Compound, Symmetry, Theory, Result
Y3Mg2Al9, Immm, DFT (PBE), volume of the conventional unit cell (Z = 2) 569.8 Å³; volume per atom 20.35 Å³
InTeF7, "P-1, #2", r2SCAN+rVV10, conventional cell volume (Z = 2) 297.9 Å³
ordered Cu3Sn0.5Si0.25Ge0.25, "Fmm2, #42", MACE-MPA-0 (machine-learned potential), unit cell volume (64 atoms) 861.6 Å³
intermetallic Ba2Zn2Al, "Immm, #71", PET-MAD-S 1.6 (machine-learned potential), conventional cell volume 300.4 Å³; number of atoms in the cell 10; volume per atom 30.04 Å³
L11 PdAg, "R-3m, #166", HSE06 hybrid DFT, "conventional cell volume (hexagonal axes, Z = 3) 96.96 Å³"
strontium niobium oxide (Sr6Nb2O11), "P1, #1", r2SCAN meta-GGA, cell volume 585.6 Å³; number of atoms in the cell 38; volume per atom 15.41 Å³
calcium bismuth bromide (Ca2BiBr), "R-3m, #166", HSE06 hybrid DFT, unit cell volume (hexagonal axes) 401.4 Å³; number of atoms in the cell 12; volume per atom 33.45 Å³
copper indium vanadium oxide (Cu16In7VO32), "C2, #5", r2SCAN meta-GGA, volume of the conventional unit cell 1141 Å³; number of atoms in the cell 112; volume per atom 10.19 Å³
RbTlTeCl6, "P-31c, #163", r2SCAN+rVV10, unit cell volume (Z = 2) 595.3 Å³
barium cadmium chromium oxide (BaCdCr2O8), "I-4m2, #119", HSE06 hybrid DFT, unit cell volume 372.3 Å³; number of atoms in the cell 24
InAl3AsP3, "Amm2, #38", r2SCAN meta-GGA, conventional cell volume 357.1 Å³; number of formula units Z 2; volume per atom 22.32 Å³
intermetallic Ru3Ir2NiCu2, "C222, #21", DFT (PBEsol), unit cell volume 204.7 Å³; number of formula units Z 2; volume per atom 12.79 Å³
thorium tin nitride (ThSnN), "P4/nmm, #129", r2SCAN meta-GGA, conventional cell volume (Z = 2) 139.4 Å³
rubidium manganese bromide (Rb3Mn2Br7), "I4/mmm, #139", r2SCAN+U+rVV10, cell volume (Z = 2) 775.4 Å³
zirconium tantalum carbide (ZrTaC2), "Pmmm, #47", DFT (PBE), unit cell volume 51.12 Å³; number of atoms in the cell 4
intermetallic BeOsSn, "I4mm, #107", PET-OMat-S (machine-learned potential), unit-cell volume 88.48 Å³; number of atoms in the cell 6
strontium cerium tantalum nitride (Sr2CeTa2N6), "I4/mmm, #139", r2SCAN meta-GGA, unit cell volume 328.0 Å³; number of formula units Z 2
cesium rubidium gold antimonide (CsRbAuSb), "P2_1/m, #11", r2SCAN meta-GGA, conventional cell volume 322.6 Å³; number of atoms in the cell 8
Pb3Ge2S2Se3, "R3m, #160", r2SCAN meta-GGA, "cell volume (hexagonal axes, 30 atoms) 776.8 Å³"
gallium aluminum nitride (Ga3AlN4), "Pmn2_1, #31", r2SCAN meta-GGA, cell volume 178.1 Å³; number of formula units Z 2
intermetallic NiTi3, "R-3m, #166", DFT (PBEsol), conventional cell volume (hexagonal axes) 179.0 Å³; number of atoms in the cell 12
dimolybdenum nitride, "P6_3/mmc, #194", HSE06 hybrid DFT, cell volume V (6 atoms) 70.73 Å³
Ba8As3NI4, "R-3m, #166", r2SCAN+rVV10, volume of the conventional unit cell (hexagonal axes) 1864 Å³; number of atoms in the cell 48; volume per atom 38.83 Å³
scandium tungsten nitride (ScWN3), "Pmc2_1, #26", DFT (PBEsol), cell volume V 117.2 Å³; number of formula units Z 2
AlNO4, "I-4, #82", PET-OMat-S (machine-learned potential), volume of the conventional unit cell (12 atoms) 136.6 Å³
BaSnP2O8, "C2/m, #12", MACE-MPA-0 (machine-learned potential), conventional cell volume 358.2 Å³; number of atoms in the cell 24
titanium, "Cccm, #66", PET-MAD-S 1.6 (machine-learned potential), unit-cell volume (12 atoms) 208.2 Å³; volume per atom 17.35 Å³
InGa5P3Sb3, "P3m1, #156", r2SCAN meta-GGA, conventional cell volume 304.3 Å³; number of formula units Z 1; volume per atom 25.36 Å³
ordered Zr0.25Ti0.75Sb0.5P0.5, "P3m1, #156", MS-B86bl, cell volume (8 atoms) 149.9 Å³; volume per atom 18.74 Å³
lithium azide, "I4/mcm, #140", DFT-LDA, unit cell volume (16 atoms) 155.6 Å³; volume per atom 9.725 Å³
intermetallic Mn3Sn, "P6_3/mmc, #194", RPBE, unit cell volume 123.9 Å³; number of atoms in the cell 8
TiPtCu, P-6m2, r2SCAN meta-GGA, cell volume 43.26 Å³; number of atoms in the cell 3